Computed values

formula; symmetry; system; method; remark; result
LiGaBr₄ (13-3) surface; No. 14; 0.5 Br (out of LiGaBr₄) termination above a half layer of LiGaBr₄, LiGaBr₃.₅ (out of LiGaBr₄) and LiGaBr₄, from the bulk band edges; DFT-HSE06; -; surface ionization potential 7.94 eV
Fe₂TeO₆ (110) surface; No. 136; -; DFT-r2SCAN; -; surface ionization potential 7.09 eV
Hf₂Pt₂S₃Se₅; -; As dopant on a S site (site 1 of 3) in a sheet, 1 out of 9; DFT-PBEsol; doubtful; ionization potential 5.42 eV
Cu₂C₃N₃H₅I₂ (-111) surface; No. 2; HI termination above H, from the bulk band edges; DFT-HSE06; -; surface ionization potential 5.66 eV
LiMnFeF₆ (11-20) surface; No. 150; a half layer of F termination above Li₂F₂, from the bulk band edges; DFT-HSE06; -; surface ionization potential 8.16 eV
PtN2; Pa-3; (110) surface, ending in PtN2 (out of Pt2N2) over N, from the bulk band edges; DFT-r2SCAN; -; surface ionization potential 5.31 eV
RuSi₄P₄ (101) surface; No. 1; P termination above P and Si, from the bulk band edges; DFT-HSE06; -; surface ionization potential 5.90 eV
Cu₂InAlTe₄ (100) surface; No. 121; film thickness 15.2 Å; DFT-r2SCAN; -; surface ionization potential 4.59 eV
BaZrO₃ (101) surface; No. 74; BaO termination above ZrO₂, from the bulk band edges; DFT-HSE06; -; surface ionization potential 4.62 eV
Cs₂In₂(Te₄O₁₀)(TeO₃)₂ (010) surface; No. 2; Te termination above O, from the bulk band edges; DFT-HSE06; -; surface ionization potential 6.44 eV
Ga₂SnO₄ (100) surface; No. 40; SnO termination above O, from the bulk band edges; DFT-r2SCAN; -; surface ionization potential 6.46 eV
Y₂HfO₅ (001) surface; No. 63; Y termination above O, from the bulk band edges; DFT-r2SCAN; -; surface ionization potential 4.51 eV
Cu2ZnSiS4; Pmn21; (110) surface, ending in ZnS over CuS, from the bulk band edges; DFT-HSE06; -; surface ionization potential 5.63 eV
CsCu3S2; P-3m1; (0001) surface, ending in half a plane of Cs over S, from the bulk band edges; DFT-HSE06; -; surface ionization potential 3.41 eV
SrHfP₂ (11-20) surface; No. 160; film thickness 5.7 Å; DFT (LDA); -; surface ionization potential 3.54 eV
Mg₃WN₄ (010) surface; No. 31; Mg₂N₂ termination above MgWN, from the bulk band edges; DFT-HSE06; -; surface ionization potential 5.62 eV